NbSnI6 (C2/m)
functional: r2SCAN+rVV10
unit cell volume (Z = 2): 666.9 Å³

SnIn2CuAu4 (Pmm2)
functional: PET-OMat-S (machine-learned potential)
unit cell volume: 164.7 Å³
number of formula units Z: 1
volume per atom: 20.59 Å³

Lu2S2Te (Immm)
functional: PET-OMat-S (machine-learned potential)
volume of the unit cell (10 atoms): 284.4 Å³

In3P2As (Cm)
functional: LDA
unit cell volume: 618.2 Å³
number of formula units Z: 4

TiSeTe (R3m)
functional: PBE+D3(BJ)
volume of the conventional unit cell (hexagonal axes): 213.8 Å³
number of formula units Z: 3

GaNi2Pt (P4/mmm)
functional: HSE06
conventional cell volume (Z = 1): 51.88 Å³

Rh2MnSeO8 (P2/m)
functional: MACE-MPA-0 (machine-learned potential)
remark: doubtful
volume of the conventional unit cell (12 atoms): 132.3 Å³

SrGa6 (P4/mmm)
functional: rMS-RPBEl
volume of the unit cell: 148.0 Å³
number of atoms in the cell: 7

α-zirconium (P63/mmc)
functional: rev-vdW-DF2
unit cell volume: 45.74 Å³
number of atoms in the cell: 2

AuTi2TaP6O24 (R3)
functional: r2SCANh
unit-cell volume (hexagonal axes): 1338 Å³
number of formula units Z: 3
volume per atom: 13.12 Å³

PtS2 (Fd-3m)
functional: r2SCAN+rVV10
cell volume (48 atoms): 978.7 Å³

Eu4O4SeS (C2/m)
functional: HSE06
unit-cell volume: 355.9 Å³
number of formula units Z: 2
volume per atom: 17.79 Å³

SiO2 (silica) (Ima2)
functional: rigid-ion Morse (force field)
remark: doubtful
volume of the unit cell (24 atoms): 455.3 Å³

ordered Si0.75Sn0.25 (P-4m2)
functional: GFN1-xTB (tight binding)
unit cell volume (4 atoms): 96.38 Å³

GaScY6N8 (C2/m)
functional: LDA
conventional cell volume: 417.7 Å³
number of formula units Z: 2

Ti4Ir3 (C2/m)
functional: PBEsol
volume of the conventional unit cell (Z = 4): 413.3 Å³
volume per atom: 14.76 Å³

HgAg2O2 (P41212)
functional: HSE06
volume of the conventional unit cell: 345.0 Å³
number of formula units Z: 4

VBN2 (R3m)
functional: r2SCAN
unit-cell volume (hexagonal axes, Z = 3): 88.56 Å³

alpha-BiB3O6 (C2)
functional: r2SCAN
cell volume V (20 atoms): 227.4 Å³

FeCuF5 (P-1)
functional: r2SCAN+U
cell volume V (Z = 1): 90.16 Å³

Fe2Sc3Mg (P4/mmm)
functional: PBEsol
volume of the unit cell: 103.9 Å³
number of atoms in the cell: 6

Pt2RhRu (I-4m2)
functional: r2SCAN
unit cell volume: 115.3 Å³
number of formula units Z: 2
volume per atom: 14.41 Å³

BiGdSr (I4/mmm)
functional: r2SCAN+rVV10
unit cell volume (Z = 4): 413.8 Å³
volume per atom: 34.48 Å³

Sr3Cr2O6 (I4/mmm)
functional: r2SCAN+U
volume of the conventional unit cell: 301.0 Å³
number of formula units Z: 2